| compound | symmetry | theory | result |
|---|---|---|---|
| GaPt6Ba2As | R-3m | r²SCAN | resistivity times mean free path along worst axis 119 ×10⁻¹⁶ Ω m² |
| AuAg5Ba8 | I-4 | r²SCAN | resistivity times mean free path along worst axis 33.0 ×10⁻¹⁶ Ω m² |
| LaPtInGa2 | P4/nmm | r²SCAN | resistivity times mean free path along worst axis 46.2 ×10⁻¹⁶ Ω m² |
| Ti3Mn2Cu | P4/mmm | r²SCAN | resistivity times mean free path along worst axis 13.4 ×10⁻¹⁶ Ω m²; spin polarisation of current 14 % |
| In5Y4Sr | P4/mmm | r²SCAN | resistivity times mean free path along worst axis 43.3 ×10⁻¹⁶ Ω m² |
| RhFeV6 | Cmmm | r²SCAN | resistivity times mean free path along worst axis 11.5 ×10⁻¹⁶ Ω m²; spin polarisation of current -11 % |
| HfNb2In | Imm2 | r²SCAN | resistivity times mean free path along worst axis 17.6 ×10⁻¹⁶ Ω m² |
| CrV3B4 | Pmm2 | r²SCAN | resistivity times mean free path along worst axis 16.1 ×10⁻¹⁶ Ω m² |
| Sn2Ga2La3 | Immm | r²SCAN | resistivity times mean free path along worst axis 119 ×10⁻¹⁶ Ω m² |
| Zn8Cu3Sc3 | Immm | r²SCAN | resistivity times mean free path along worst axis 14.4 ×10⁻¹⁶ Ω m² |
| PtY | Cmcm | r²SCAN | resistivity times mean free path along worst axis 20.5 ×10⁻¹⁶ Ω m² |
| ordered Zr0.25Ti0.75V2 | Cm | r²SCAN | resistivity times mean free path along worst axis 35.0 ×10⁻¹⁶ Ω m² |